Simulation summary

When CdGeP2 (I-42d) is measured, the linear thermal expansion coefficient is 3.2 10⁻⁶/K (300 K) and the standard entropy is 135.6 J/(mol K).
Task: estimate the r²SCAN result for chalcopyrite CdGeP2 (I-42d, #122).
Answer: linear CTE α_avg (300 K) 5.449 ppm/°C, thermodynamic Grüneisen parameter γth at room temperature 0.739, CP(T = 300 K) 89.24 J/(mol K) and S(298.15 K) 119.52 J/(mol K)

Q: What does PET-OMAD-S (machine-learned potential) give for antiperovskite Sr3NSb?
A: The linear CTE α_avg (300 K) is 8.246 ppm/°C, the thermodynamic Grüneisen parameter γth at room temperature is 0.830, the CP(T = 300 K) is 118.00 J/(mol K) and the S(298.15 K) is 195.60 J/(mol K).